Simulation summary

triclinic Ag3CuS2 (No. 1) | r2SCAN shifted to the HSE06 gap | refractive index for 589 nm light polarised at an angle of 18° to the b-axis 2.85 | index of refraction at 589 nm for light polarized perpendicular to the ab-plane 3.02 | index of refraction at 34° to the a-axis for a wavelength of 589 nm 3.54
orthorhombic PN4H8Cl (No. 60) | r2SCAN+rVV10 shifted to the HSE06 gap | refractive index n_a at 589 nm 1.57 | index of refraction for b-polarized light (589 nm) 1.64 | refractive index at 589 nm for light polarized along c 1.65
CsLaSe4 (P4/nbm) | r2SCAN+rVV10 shifted to the HSE06 gap | ordinary refractive index at 589 nm 2.88 | refractive index at 589 nm for light polarized along c 2.33
orthorhombic TlCu2TaS4 (No. 40) | r2SCAN shifted to the HSE06 gap | refractive index n_a at 589 nm 2.64 | index of refraction for b-polarized light (589 nm) 2.65 | refractive index at 589 nm for light polarized along c 2.76
monoclinic Ba2PtPuO6 (No. 12) | r2SCAN shifted to the HSE06 gap | index of refraction for b-polarized light (589 nm) 2.23 | index of refraction at 12° to the a-axis for a wavelength of 589 nm 2.32 | index of refraction at 589 nm for light polarized 12° from the c-axis 2.86
TlPdRhF6 (P312) | r2SCAN shifted to the HSE06 gap | ordinary refractive index at 589 nm 1.79 | refractive index at 589 nm for light polarized along c 1.73
RbHg2TcBr8 (P-1) | r2SCAN+rVV10 shifted to the HSE06 gap | index of refraction at 4° to the a-axis for a wavelength of 589 nm 1.39 | refractive index n for 589 nm light polarised nearly perpendicular to (010) 2.19 | refractive index at 589 nm nearly normal to the ab plane 2.52
monoclinic Na(BF4)2 (No. 12) | r2SCAN+rVV10 shifted to the HSE06 gap | index of refraction for b-polarized light (589 nm) 1.32 | index of refraction at 5° to the a-axis for a wavelength of 589 nm 1.38 | refractive index at 589 nm nearly normal to the ab plane 1.93
triclinic C28H20N4O10 (No. 2) | r2SCAN+rVV10 shifted to the HSE06 gap | index of refraction at 42° to the a-axis for a wavelength of 589 nm 1.52 | index of refraction at 589 nm for light polarized 20° from the c-axis 2.16 | refractive index for 589 nm light polarised at an angle of 21° to the b-axis 2.88
orthorhombic Rb2CuAlP2 (No. 72) | r2SCAN+rVV10 shifted to the HSE06 gap | refractive index n_a at 589 nm 3.16 | index of refraction for b-polarized light (589 nm) 2.88 | refractive index at 589 nm for light polarized along c 3.21
tetragonal PtSnO4 (No. 109) | r2SCAN shifted to the HSE06 gap | ordinary refractive index at 589 nm 2.43 | refractive index at 589 nm for light polarized along c 2.56
monoclinic C16H16S2 (No. 14) | r2SCAN+rVV10 shifted to the HSE06 gap | index of refraction at 19° to the a-axis for a wavelength of 589 nm 1.77 | index of refraction for b-polarized light (589 nm) 1.92 | index of refraction at 589 nm for light polarized 18° from the c-axis 2.03